First-principles data

CaBr2·6H2O (P321) / r²SCAN / powder d_eff 0.16 pm/V / max. d_SHG (all polarizations parallel) 0.23 pm/V / Miller δ 0.041 pm/V
BaPt2Sb2 (P2_1/m) / r²SCAN / electric field gradient Vzz at Ba 2.82 ×10²¹ V/m² / ηQ(Ba) 0.77 / modulus of the barium nuclear quadrupole coupling e²Qq/h 16.1 MHz / highest nuclear quadrupole resonance frequency of barium 8.81 MHz
Mg5Ag6Ge (Immm) / r²SCAN / optical absorption per unit volume of a small spherical particle in water between 400 and 700 nm 12 μm²/μm³ / optical absorption per unit volume of a small spherical particle in water between 700 and 1350 nm 3.3 μm²/μm³
BaHfSi3O9 (P-6c2) / r²SCAN / high-frequency dielectric constant 2.82 / phonon contribution to the static permittivity 5.81 / index of refraction (n) 1.68 / birefringence magnitude 0.003 / sub-gap reflectivity R 0.064 / electronic polarisability 17.9 Å³ per formula unit
FrAuPo2 (P4/mbm) / r2SCAN+rVV10 shifted to the HSE06 gap / calculated absorption threshold measured from the band-gap energy 0.44 eV / photon energy at which the direct absorption coefficient reaches 10 μm⁻¹ 1.51 eV
CaLaTi2O6 (Pc) / HSE / calculated band gap 0.93 eV
YZr2Ga6 (P6/mmm) / r²SCAN / K0 104 GPa
InGaSSe (P3m1), biaxial ε∥ = -1.5%, (0001) plane / CAM-B3LYP / calculated band gap 4.25 eV
FeRuAlSi (F-43m) / r²SCAN / mean atoms-in-molecules (AIM) basin volume for Fe 12.8 Å3 / mean atoms-in-molecules (AIM) basin volume for Ru 19.1 Å3 / mean atoms-in-molecules (AIM) basin volume for Al 4.3 Å3 / mean atoms-in-molecules (AIM) basin volume for Si 11.0 Å3
PuBi (Fm-3m) / r2SCAN+rVV10 / interband contribution to ε2 at 0.5 eV 23 / interband contribution to ε2 at 0.75 eV 18 / interband contribution to ε2 at 1 eV 14 / interband contribution to ε2 at 1.25 eV 15 / interband contribution to ε2 at 1.5 eV 14 / interband contribution to ε2 at 2 eV 13
Ba2LaGaTe5 (P-1) / r2SCAN+rVV10 / occupation n_5p per Ba atom 6.0 / occupied Ba 5p band center relative to the valence band maximum -13.14 eV / occupation n_5d per La atom 1.8 / occupation n_4f per La atom 0.2 / occupied La 4f band center relative to the valence band maximum -1.02 eV / occupation n_4s per Ga atom 1.1
Laves phase U2Fe3Ge (P6_3/mmc) / r²SCAN / E_f -0.15 eV atom⁻¹
SrCu3Hf4O12 (Im-3) / r2SCAN+U / magnetization M 0.00 Bohr magnetons per atom
Pb3STeSe (C2) / evGW0@r2SCAN / calculated band gap 0.64 eV
RbAgAu2S2 (C2/m) / r2SCAN+rVV10 / hole effective mass at 11 degrees from the direction perpendicular to the bc plane 0.37 m₀ / hole eff. mass (b direction) 0.43 m₀ / hole effective mass mh* at 11° from [001] 0.89 m₀
maricite-type AgMgVO4 / r²SCAN / frequency of the most intense IR-active phonon 824 cm⁻¹ / integrated IR intensity (strongest peak) 1265 km/mol / summed IR intensity ΣI_IR 5048 km/mol / highest polar LO phonon frequency 925 cm⁻¹
BaCaSn2O6 (P4/mmm) / r²SCAN / electron effective mass 0.22 m₀
LaIrCuSi2 (I-4m2) / r²SCAN / mean atoms-in-molecules (AIM) basin volume for La 20.1 Å3 / mean atoms-in-molecules (AIM) basin volume for Ir 23.0 Å3 / mean atoms-in-molecules (AIM) basin volume for Cu 13.3 Å3 / mean atoms-in-molecules (AIM) basin volume for Si 15.3 Å3
CsPr(CO3)2 (P-1) / r²SCAN / mean atoms-in-molecules (AIM) basin volume for Cs 34.0 Å3 / mean atoms-in-molecules (AIM) basin volume for Pr 16.9 Å3 / mean atoms-in-molecules (AIM) basin volume for C 3.1 Å3 / mean atoms-in-molecules (AIM) basin volume for O 15.6 Å3
In2AsPSe8 (P1) / B3LYP / calculated lowest direct bandgap 1.846 eV
MnRu2As (Fm-3m) / r2SCAN+SOC / μ_orb of Ru (spins ∥ [1 1 −1]) -0.012 Bohr magnetons / μ_orb of Ru (spins ∥ [1 −1 0]) -0.001 Bohr magnetons
LuPd (110)/AlN (10-10) stack / r2SCAN+rVV10 (remark: this method failed a lab check: work of separation) / interfacial work of separation 2.10 J m-2
Ag2CuBr6 (P2_1/c) / r2SCAN+U+rVV10 / maximum spin moment within an atomic sphere 0.47 Bohr magnetons / energy change from the most favourable altermagnetic order to the most favourable competing order -2.1 meV per magnetic atom
Mn4Co8GaSi3 (R-3m) / r²SCAN / occupation n_4p per Ga atom 2.7 / occupied Ga 4p band centre relative to EF -3.87 eV / occupation n_3p per Si atom 3.2 / occupied Si 3p band centre relative to EF -4.69 eV
TlI-type thallium(I) bromide, neutral Tl vacancy (VTl), 24-atom simulation cell / r2SCAN+rVV10 / largest displacement magnitude among host-lattice atoms 0.192 angstrom
Nd4Rh4Ge3 (C2/c) / r²SCAN / occupation n_5d per Nd atom 2.1 / occupied Nd 5d band centre relative to EF -2.47 eV / occupation n_4d per Rh atom 8.4 / occupied Rh 4d band centre relative to EF -2.55 eV / occupation n_4s per Ge atom 1.3 / occupied Ge 4s band centre relative to EF -9.10 eV
CuSbF6 (R-3) / vdW-DF2 / calculated band gap 0.00 eV
Ti5Pt6Al (Cmmm) / r²SCAN / μ0M 0.048 T / DOS spin polarization at EF 2 %
Cm3NbO7 (Cmcm) / r²SCAN / electron effective mass for density of states calculations 5.5 m₀ / effective density of states in the conduction band at 300 K 3.2e+20 cm⁻³ / CB1–CB2 separation within the CBM spin channel 0.00 eV / hole effective mass 23 m₀ / hole DOS effective mass 25 m₀ / effective density of states for holes at T = 300 K 3.1e+21 cm⁻³
IrGe (P4/nmm), with the lattice vectors of NiGe / r2SCAN+rVV10 / DOS within ~0.2 eV of EF 0.665 states/eV per atom / mean Fermi speed 4.726 10⁵ m/s
Y10CdAg (Pmmm) / PET-MAD-S 1.6 (machine-learned potential) / volume 30.6 A^3/atom
Ni15IrGe4 (P4/mmm) / r²SCAN / E_f -0.17 eV atom⁻¹